First-principles data

At the r²SCAN+rVV10 level, an electron trapped by its own lattice distortion in CdIn₄As₄Se [R3m, no. 160] (remark: no self-trapped carrier was found) shows a trapping energy of 0.00 eV.